First-principles data

Zr2Si (I4/mcm), +0.75% [001] uniaxial strain by rMS-RPBEl => DOS within ~0.2 eV of EF 0.543 states/eV per atom, energy difference ΔE with respect to the unstrained lattice 0.728 meV atom⁻¹, longitudinal stress in uniaxial tension (+) or compression (−) 1.522 GPa
MgTe2 (I4/mcm) by PBEsol => DOS within ~0.2 eV of EF 0.221 states/eV per atom
Zn3CoN (P4/mmm), +2% [001] uniaxial strain by LDA => DOS within ~0.2 eV of EF 0.443 states/eV per atom, near-EF spin polarization -9.10 %, largest single-site spin moment (m_max) 0.531 μB
GaAl3N2As2 (P3m1) by r2SCAN+SOC => DOS within ~0.2 eV of EF 0.069 states/eV per atom